## rock-salt strontium sulfide [Fm-3m], ε$_{biax}$ = +3% in the (111) plane
PET-MAD-S 1.6+D3(BJ) (machine-learned potential) results
strain energy E$_s$: 14.29 meV/atom
average of the two in-plane principal stresses (tension taken as positive): 2.698 GPa